Computed values

| formula | space group | case | method | result |
|---|---|---|---|---|
| MnVF₄ | P2₁/c | - | r2SCAN+U | vibrational entropy S_vib at T = 50 K 9.6 J/(mol K); vibrational entropy S_vib at T = 100 K 37.8 J/(mol K); vibrational entropy S_vib at T = 200 K 97.2 J/(mol K); vibrational entropy S_vib at T = 298 K 145.2 J/(mol K); vibrational entropy S_vib at T = 600 K 241.2 J/(mol K); vibrational entropy S_vib at T = 1000 K 316.2 J/(mol K) |
| Sc₅YN₆ | P3̄m1 | - | PET-OMAD-S (machine-learned potential) | min. optical phonon freq. at Γ (imag. as negative) 103.3 cm⁻¹; average linear CTE at 300 K 8.352 10⁻⁶/K; Grüneisen constant γ at 300 K 1.778; heat capacity Cp at 300 K 234.1 J/(mol K); absolute entropy at 298.15 K 203.4 J/(mol K) |
| IrRh₂In₄ | - | (101̄1) surface slab, ~8 Å thick, indexed on the ordered crystal's axes, outermost In replaced by Al | PBEsol+DMFT | Sommerfeld coefficient 8.610 mJ/(mol K²) |
| alpha-Gd₂Si₂O₇ | - | - | DFT-r2SCAN | vibrational entropy S_vib at T = 50 K 15 J/(mol K); vibrational entropy S_vib at T = 100 K 53 J/(mol K); vibrational entropy S_vib at T = 200 K 131 J/(mol K); vibrational entropy S_vib at T = 298 K 199 J/(mol K); vibrational entropy S_vib at T = 600 K 352 J/(mol K); vibrational entropy S_vib at T = 1000 K 482 J/(mol K) |
| Cu2AuSi | Pmm2 | - | DFT-r2SCAN | energy above the convex hull 98 meV per atom; cohesive energy (E_coh) 3.93 eV atom⁻¹; electronic DOS g(EF) 0.28 per eV per atom; band value of the electronic specific heat coefficient 2.64 mJ/(mol K²); volumetric mass density 10.75 g/cm^3; formation energy with SOC 0.030 eV atom⁻¹ |
| HfTi₄Nb | P2₁/m | - | DFT-r2SCAN | energy above the convex hull 82 meV per atom; cohesive energy (E_coh) 5.18 eV atom⁻¹; electronic DOS g(EF) 1.23 per eV per atom; band value of the electronic specific heat coefficient 17.40 mJ/(mol K²); volumetric mass density 6.92 g/cm^3; formation energy with SOC 0.070 eV atom⁻¹ |
| Ca₂LaY | P4mm | - | DFT-r2SCAN | energy above the convex hull 47 meV per atom; cohesive energy (E_coh) 3.01 eV atom⁻¹; electronic DOS g(EF) 0.64 per eV per atom; band value of the electronic specific heat coefficient 6.08 mJ/(mol K²); volumetric mass density 3.25 g/cm^3 |
| NbRhPdPt | I4̄m2 | - | DFT-r2SCAN | energy above the convex hull 32 meV per atom; cohesive energy (E_coh) 5.99 eV atom⁻¹; electronic DOS g(EF) 0.67 per eV per atom; band value of the electronic specific heat coefficient 6.32 mJ/(mol K²); volumetric mass density 13.62 g/cm^3; formation energy with SOC -0.572 eV atom⁻¹ |
| Sc₄SbN₃ | P6₃/mmc | - | DFT-r2SCAN | heat capacity Cv at 50 K 17.6 J/(mol K); heat capacity Cv at 100 K 62.4 J/(mol K); heat capacity Cv at 200 K 130.4 J/(mol K); heat capacity Cv at 298 K 161.6 J/(mol K); heat capacity Cv at 600 K 188.8 J/(mol K); heat capacity Cv at 1000 K 195.2 J/(mol K) |
| Ti6ZnSn | P-6m2 | - | DFT-r2SCAN | energy above the convex hull 30 meV per atom; cohesive energy (E_coh) 4.31 eV atom⁻¹; electronic DOS g(EF) 0.44 per eV per atom; band value of the electronic specific heat coefficient 8.24 mJ/(mol K²); volumetric mass density 5.71 g/cm^3; formation energy with SOC -0.209 eV atom⁻¹ |
| Co₂Au₅Si | Pbam | - | PBEsol+DMFT | Sommerfeld coefficient 42.608 mJ/(mol K²) |
| ScRhSi | Pnma | - | DFT-r2SCAN | energy above the convex hull 0.0 meV per atom; cohesive energy (E_coh) 5.89 eV atom⁻¹; electronic DOS g(EF) 0.35 per eV per atom; band value of the electronic specific heat coefficient 2.46 mJ/(mol K²); volumetric mass density 6.12 g/cm^3 |
| Ba₈Fe₃N₈ | C2/m | - | DFT-r2SCAN | energy above the convex hull 38 meV per atom; cohesive energy (E_coh) 4.30 eV atom⁻¹; electronic DOS g(EF) 0.17 per eV per atom; band value of the electronic specific heat coefficient 7.6 mJ/(mol K²); volumetric mass density 5.43 g/cm^3 |
| BaRh₃Pb₂ | P6/mmm | - | PBEsol+DMFT | Sommerfeld coefficient 7.362 mJ/(mol K²) |
| Zr₂Ta₃Si₄ | P2₁/c | - | DFT-r2SCAN | energy above the convex hull 0.0 meV per atom; cohesive energy (E_coh) 6.86 eV atom⁻¹; electronic DOS g(EF) 0.30 per eV per atom; band value of the electronic specific heat coefficient 6.30 mJ/(mol K²); volumetric mass density 9.36 g/cm^3; formation energy with SOC -0.867 eV atom⁻¹ |
| Ru2Ni | I4/mmm | - | PBEsol+DMFT | Sommerfeld coefficient 13.896 mJ/(mol K²) |